Simulation summary

r2SCAN's bands fitted to HSE06's (with spin-orbit coupling) run on Pb3Te2Br2 (C2/m) finished: band gap of the bands used, in HSE06 with spin-orbit coupling, negative for an overlap = 0.82 eV